Simulation summary

According to r²SCAN+SOC, the (100) surface plane of AgCu (P4/nmm) (7.1 Å slab) (remark: doubtful: it includes the strain energy of another functional's geometry) has a surface energy of 1.36 J m-2. According to DFT (r2SCAN), the (112) surface plane of TlSr2CaCu2O7 (P4/mmm) has a surface energy of 1.09 J m-2. At the DFT (r2SCAN) level, the (11-20) surface of InBi (P-6m2) (12.0 Å film) shows a surface energy of 0.34 J m-2. At the DFT (r2SCAN) level, the (10-10) surface of Ti3O (P-31c) (ending in Ti4O over Ti4O2) shows a surface energy of 2.32 J m-2. According to DFT (r2SCAN), the (22-1) surface plane of La3Ga5O12 (C2) has a surface energy of 0.79 J m-2. At the DFT (r2SCAN) level, the (211) surface of W11Al4 (P-1) shows a surface energy of 2.89 J m-2. According to DFT (r2SCAN), the (001) surface plane of D022 NbAl3 has a surface energy of 2.26 J m-2. According to DFT (r2SCAN), the (001) surface of KSc5Ir4Au2 (P4/mmm) has a surface energy of 0.27 J m-2.